DFT results

crystal & space group & case & method & remark & mean Fermi velocity [10⁵ m/s] \\
\hline
B11 TiAg & P4/nmm & - & DFT-PBEsol & doubtful & 3.969 \\
SrSbAs & P3m1 & on the lattice of BaSbAs & AM05 & doubtful & 5.675 \\
Rh-Cu-V compound Rh₂CuV & Fm3̄m & - & DFT-PBEsol & - & 2.608 \\
Cd-Ga compound CdGa & P6̄m2 & - & DFT-PBEsol & doubtful & 11.57 \\
Zr-Ag-Ga compound ZrAgGa₂ & P4/mmm & - & DFT (LDA) & doubtful & 6.191 \\
Ca-Ag-In compound Ca₂AgIn & P4/mmm & - & DFT-PBEsol & doubtful & 5.566 \\
IrPt3 & P4/mmm & - & r²SCAN+SOC & doubtful & 3.092 \\
CaZrIr2 & P4/mmm & -3% biaxial strain in the (001) plane & DFT-HSE06 & doubtful & 8.206 \\
RuIrGa2 & P4/mmm & - & LAK & doubtful & 7.940 \\
CsCl-type IrAl & - & - & MS2 & doubtful & 4.356 \\
Mg-Rh-In compound MgRh₂In & Fm3̄m & - & PBEsol+D3(BJ)-ATM & doubtful & 7.074 \\